crystal & space group & method & result \\
\hline
CuIrAl & Pmmm, #47 & DFT-PBE & volume of the unit cell (3 atoms) 49.83 Å³; volume per atom 16.61 Å³ \\
CaTiCl5 & C2/c, #15 & MACE-MPA-0 (machine-learned potential) & unit cell volume 759.5 Å³; number of formula units Z 4; volume per atom 27.13 Å³ \\
V2Cr3Si & P4/nmm, #129 & DFT-r2SCAN & volume of the conventional unit cell 152.2 Å³; number of atoms in the cell 12 \\
Li9PN2 & R-3m, #166 & PET-OMAD-S+D3(BJ) (machine-learned potential) & unit cell volume (hexagonal axes, 36 atoms) 457.1 Å³; volume per atom 12.70 Å³ \\
SrRh4In2Ge4 & I-42m, #121 & DFT-r2SCAN & cell volume 418.2 Å³; number of formula units Z 2 \\
Mg2ZnBe3As3H3 & R3, #146 & SOGGA & unit cell volume (hexagonal axes) 449.0 Å³; number of atoms in the cell 36 \\
Sn & P63/mmc & GFN1-xTB (tight binding) & volume of the unit cell 275.7 Å³; number of atoms in the cell 8 \\
NiPt3Co4 & C222, #21 & optPBE-vdW & cell volume V 208.6 Å³; number of atoms in the cell 16; volume per atom 13.03 Å³ \\
Sc3UCo6Ge2 & P3m1, #156 & SevenNet-0 (machine-learned potential) & unit-cell volume 173.2 Å³; number of atoms in the cell 12 \\
CdZn2S2Te & P3m1, #156 & PET-OMat-S (machine-learned potential) & volume of the unit cell (Z = 2) 300.8 Å³ \\
BaAgSb & P-6m2, #187 & DFT-PBEsol & unit cell volume 91.91 Å³; number of formula units Z 1; volume per atom 30.64 Å³ \\
La8Co2In & C2/m & DFT-r2SCAN & unit cell volume 660.0 Å³; number of atoms in the cell 22 \\
PtCuAl & P3m1, #156 & PET-OMat-S (machine-learned potential) & cell volume 43.01 Å³; number of formula units Z 1 \\
ZrTiGe2Si2 & C2, #5 & DFT-PBEsol & unit cell volume 190.0 Å³; number of atoms in the cell 12 \\
Na2Be3Al2F14 & P1, #1 & r2SCAN+rVV10 & volume of the conventional unit cell (21 atoms) 263.6 Å³; volume per atom 12.55 Å³ \\
LaIn2 & P63/mmc & DFT (LDA) & cell volume 157.5 Å³; number of formula units Z 2; volume per atom 26.24 Å³ \\